Simulation summary

## ZnCa [Pm-3m]
r2SCAN, harmonic results
r2SCAN first phonon gap ω_top/ω_bottom (no gap = 1): 1
phonon zero-point energy computed with the r2SCAN functional: 22.7 meV per atom
lattice vibrational entropy (r2SCAN, T = 298 K): 81.8 J/(mol K)
expt.: ZnCa (δ, Cmcm): standard entropy = 66.6 J/(mol K) (298 K)

## Ru2Ba3O7 [I4/mmm]
r2SCAN, harmonic results
r2SCAN first phonon gap ω_top/ω_bottom (no gap = 1): 1.03
phonon zero-point energy computed with the r2SCAN functional: 49.9 meV per atom
lattice vibrational entropy (r2SCAN, T = 298 K): 295 J/(mol K)

## DyFeB4 [Cmmm]
r2SCAN, harmonic results
r2SCAN first phonon gap ω_top/ω_bottom (no gap = 1): 1.17
phonon zero-point energy computed with the r2SCAN functional: 88.7 meV per atom
lattice vibrational entropy (r2SCAN, T = 298 K): 82.8 J/(mol K)

## Ga2Ba3Ge4 [P31m]
r2SCAN, harmonic results
r2SCAN first phonon gap ω_top/ω_bottom (no gap = 1): 1
phonon zero-point energy computed with the r2SCAN functional: 21.9 meV per atom
lattice vibrational entropy (r2SCAN, T = 298 K): 379.8 J/(mol K)